VNi₆Zn₃ [P2₁/m] by r²SCAN => unit cell volume (Z = 2) 227.0 Å³, volume per atom 11.35 Å³
Pt₆InBi [P4/mmm] by SevenNet-0 (machine-learned potential) => unit cell volume (8 atoms) 139.4 Å³, volume per atom 17.42 Å³